Computed values

At the r2SCAN+rVV10 with HSE06 band edges level, interstitial S in As2Se2S (C2/m) (in the growth that favours it most) (remark: further charges may be stable) shows a formation energy E_f of the defect with charge 0 for a Fermi level at the top of the valence band of 0.84 eV and a formation energy E_f of the defect with charge -2 for a Fermi level at the top of the valence band of 2.77 eV.

At the r2SCAN+rVV10 with HSE06 band edges level, carbon at the oxygen position (C_O) in Bi₆WO₁₂ (R3̄, No. 148) (18f position, fractional coordinates 0.04, 0.17, 0.88, synthesis conditions most favouring the defect) (remark: further charges may be stable) shows a formation energy E_f of the defect with charge +3 for a Fermi level at the top of the valence band of 0.44 eV, a formation energy E_f of the defect with charge +2 for a Fermi level at the top of the valence band of 1.69 eV, a formation energy E_f of the defect with charge +1 for a Fermi level at the top of the valence band of 3.70 eV, a formation energy E_f of the defect with charge 0 for a Fermi level at the top of the valence band of 6.20 eV and a formation energy E_f of the defect with charge -1 for a Fermi level at the top of the valence band of 7.54 eV.

At the r2SCAN with HSE06 band edges level, nitrogen at the sulfur position (N_S) in NdPS (Pnma, No. 62) (Wyckoff 4c, x = 0.01, y = 0.25, z = 0.32, in the chemical potential limit that most favors the defect) (remark: further charges may be stable) shows a formation energy E_f of the defect with charge +1 for a Fermi level at the top of the valence band of 3.39 eV and a formation energy E_f of the defect with charge -1 for a Fermi level at the top of the valence band of 2.90 eV.

According to r2SCAN with HSE06 band edges, P on Si's site in Mg2Si (Fm-3m) (in the growth that favours it most) (remark: further charges may be stable) has a formation energy E_f of the defect with charge +1 for a Fermi level at the top of the valence band of -0.27 eV and a formation energy E_f of the defect with charge 0 for a Fermi level at the top of the valence band of 0.28 eV.